Computed values

La$_4$N$_2$Se$_3$ (C2/m) | HSE | ion-clamped dielectric constant: 6.49 | refractive index: 2.55 | optical anisotropy Δn: 0.087 | reflectance R (hν < E$_g$): 0.190 | electronic polarizability α$_e$: 35.3 Å³ per formula unit
Bi2Ti2O7 (P41) | r2SCANh | calculated direct band gap: 3.81 eV | calculated band-gap energy (incl. SOC): 3.45 eV | ρ$_{calc}$: 7.32 g/cm3 | energy above the convex hull of competing phases: 33 meV per atom; vs lab value: Bi2Ti2O7 (Fd-3m): band gap = 3.0 eV; Bi2Ti2O7 (pyrochlore, Fd-3m): band gap = 2.8 eV (approximate)
Sc(TeO$_3$)F (Pnna), oxygen-site chlorine, 8e site (0.05, 0.16, 0.35) | r2SCAN with HSE06 band edges | full width at half maximum of the emission band at 300 K for hole capture at charge 0: 0.74 eV
Ti$_6$In$_2$N (P4/mmm) | GGA-PBEsol | volume per atom: 16 Å3/atom
hexagonal C(0001) on top of triclinic Te$_3$SeO$_8$(001) | r2SCAN+rVV10 | smallest cross-interface atomic separation: 3.11 angstrom | interface dipole barrier: -0.128 eV
δ-AuSn (P63/mmc), +3% uniaxial strain along [1-100] | HISS | density of electronic states g(E) within roughly 0.2 eV on either side of the Fermi level: 0.302 states/eV per atom | mean magnitude of the group velocity on the Fermi surface: 11.89 10⁵ m/s | strain energy: 1.304 meV per atom | applied uniaxial stress (σ > 0 for tension): 1.146 GPa
Nb$_3$Fe$_4$Ge$_4$ (Immm) | r²SCAN | volume per atom: 15 Å3/atom
Ba2AgSn2 (C2/m) | r²SCAN | formation energy: -0.7 eV per atom